DFT results

We ran DFT (PBE) on LiSnS3 (P4mm) and found that its unit-cell volume (Z = 1) is 127.6 Å³ and its volume per atom is 25.53 Å³.
We ran r2SCAN meta-GGA on Y13Li3O10N6 (R-3m, rhombohedral) and found that its unit-cell volume (hexagonal axes) is 1297 Å³ and its number of formula units Z is 3.